First-principles data

Q: What does r²SCAN+rVV10 give for Mo2Sr5P7 (P-1)?
A: The average electron effective mass is 1.20 m0.

Task: estimate the r²SCAN+rVV10 result for TeO2 (C2/c) (+1.5% shear strain between [100] and [010]).
Answer: average electron effective mass 0.50 m0

Task: estimate the r2SCAN result for WZn2CuO6 (P1).
Answer: average electron effective mass 5.60 m0

Task: estimate the r2SCAN result for Al4GaN5 (I-4) (remark: doubtful).
Answer: average electron effective mass 0.38 m0

Task: estimate the r²SCAN+rVV10 result for Ba3SeS2 (Immm).
Answer: average electron effective mass 0.44 m0

Q: What does GAM give for WHfO5 (Cm) (remark: doubtful)?
A: The average electron effective mass is 0.81 m0.

Task: estimate the r²SCAN+rVV10 result for PuIn2AcTe4 (P2/m).
Answer: average electron effective mass 11.00 m0

Q: What does rev-vdW-DF2 give for Y2S2Se (R-3m)?
A: The average electron effective mass is 0.79 m0.

Task: estimate the r²SCAN+rVV10 result for C12H15ClFN (P21).
Answer: average electron effective mass 3.60 m0

Q: What does r²SCAN+U give for Co2CuLa3O9 (P-3c1)?
A: The average electron effective mass is 2.10 m0.

Task: estimate the r2SCAN result for Na3Tm3ZrS8 (R-3m).
Answer: average electron effective mass 0.88 m0

Q: What does r²SCAN+rVV10 give for Ag2NaCs3P2 (Pm)?
A: The average electron effective mass is 0.47 m0.

Task: estimate the r²SCAN+rVV10 result for CdSb2S4 (C2/m).
Answer: average electron effective mass 0.43 m0

Q: What does r2SCAN give for ScRb2F5 (C2/m)?
A: The average electron effective mass is 6.20 m0.

Task: estimate the r2SCAN result for ZnAg2SiSTe3 (Cm).
Answer: average electron effective mass 0.13 m0

Q: What does r2SCAN give for Bi6MgO20As4 (P-1)?
A: The average electron effective mass is 1.20 m0.

Q: What does r²SCAN+rVV10 give for CaAgSeI (R-3m)?
A: The average electron effective mass is 0.39 m0.

Q: What does r2SCAN give for Ra3CaSn2O6 (P-3m1)?
A: The average electron effective mass is 0.63 m0.

Q: What does r2SCAN give for RhBiCa2O6 (P21/c)?
A: The average electron effective mass is 3.30 m0.

Task: estimate the r2SCAN result for Cs2(O2)F6 (P1).
Answer: average electron effective mass 6.30 m0

Task: estimate the rVV10 result for C3H9ClSi (P21/m).
Answer: average electron effective mass 0.53 m0

As measured, unstrained CdTe (zincblende, F-43m) has an electron mass of 0.11 m_e (300 K).
Q: What does PBEsol give for wurtzite CdTe (+1.6% biaxial strain in the (10-10) plane)?
A: The average electron effective mass is 0.06 m0.

Q: What does r²SCAN+rVV10 give for Sr3AsP (C2/c)?
A: The average electron effective mass is 0.28 m0.

Task: estimate the PBEsol result for AgCaTeF (P4/nmm) (-1% uniaxial strain along [001]).
Answer: average electron effective mass 0.22 m0

Q: What does PBEsol give for Ag3PS4 (I-42m)?
A: The average electron effective mass is 0.19 m0.

Q: What does rVV10 give for C4H6N4O3S2 (P-1) (at 1 GPa)?
A: The average electron effective mass is 2.56 m0.